Simulation summary

[HSE06] rutile TiO2 (P42/mnm), Al on Ti's site next to interstitial H (remark: sensitive to the host's soft mode): defect magnetic moment μ in the q = +1 state = 1 Bohr magnetons, defect magnetic moment μ in the q = 0 state = 0 Bohr magnetons, defect magnetic moment μ in the q = -1 state = 1 Bohr magnetons
[r2SCAN] YAgOSe (R-3m), (11-20) surface, 7.9 Å film: surface electron affinity (EA) = 3.79 eV